{"formula": "Re6Co2PbO18", "sg": "#166", "xc": "PBE+U", "cell volume V (hexagonal axes) [Å³]": 1109, "number of atoms in the cell": 81, "volume per atom [Å³]": 13.69}
{"formula": "Nb4Se", "sg": "#84", "xc": "r²SCAN", "cell volume V [Å³]": 372.6, "number of atoms in the cell": 20}
{"formula": "Ca2ZnNSb", "sg": "#11", "xc": "HSE06", "cell volume V (Z = 2) [Å³]": 220.7, "volume per atom [Å³]": 22.07}
{"formula": "caesium lead triiodide (CsPbI3)", "sg": "#63", "xc": "r²SCAN", "cell volume V (20 atoms) [Å³]": 940.4}